Computed values

At the r²SCAN+rVV10 level, Tl2AuNbO4 in Cm shows a conventional cell volume (Z = 2) of 293.4 Å³.